Simulation summary

Crystal; Symmetry; Theory; Volume [Å³/atom]
Ac2 Ag1 O8 Pu1; P-1, no. 2; r2SCAN; 15.8